Simulation summary

Within r2SCAN meta-GGA, Ni4Ge3P9 (space group R-3) is found to have a unit cell volume (hexagonal axes) of 1479 Å³ and a number of formula units Z of 6.

Within SevenNet-l3i5 (machine-learned potential), Cr5MoGe2 (space group P-4m2) is found to have a unit cell volume of 100.7 Å³ and a number of atoms in the cell of 8.

Within r2SCAN meta-GGA, indium gallium aluminum arsenide (In3GaAl2As6) (space group Cm) is found to have a unit cell volume of 611.8 Å³ and a number of formula units Z of 2.

Within r2SCAN meta-GGA, ZrRuBi (space group F-43m) is found to have a unit cell volume (Z = 4) of 265.3 Å³.

Within r2SCAN+rVV10, CdZn4Se3Te2 (space group Cm) is found to have a unit cell volume of 513.4 Å³ and a number of formula units Z of 2.

Within rVV10, alpha-O (space group C2/m) is found to have a unit cell volume of 69.18 Å³, a number of atoms in the cell of 4 and a volume per atom of 17.30 Å³.

Within HSE06 hybrid DFT, titanium iridium cobalt germanide (TiIrCoGe) (space group I-4m2) is found to have a unit cell volume (8 atoms) of 105.5 Å³.

the Zr-Ag-Cd compound Zr2AgCd (space group P4/mmm) was studied in r2SCAN+SOC, where its unit cell volume equals 82.01 Å³ and its number of formula units Z equals 1.

Within DFT (PBEsol), magnesium copper phosphide (MgCuP) (space group P-62m) is found to have a unit cell volume (9 atoms) of 129.3 Å³.

LuSeI (space group Pmmn) was studied in r2SCAN meta-GGA, where its unit cell volume (Z = 2) equals 213.9 Å³.

Within r2SCAN meta-GGA, the Sc-Co-Ga compound ScCo2Ga4 (space group R-3m) is found to have a unit cell volume (hexagonal axes, Z = 3) of 304.4 Å³.

PtS (space group P42/mmc) was studied in PET-OMat-S (machine-learned potential), where its unit cell volume equals 76.06 Å³, its number of atoms in the cell equals 4 and its volume per atom equals 19.01 Å³.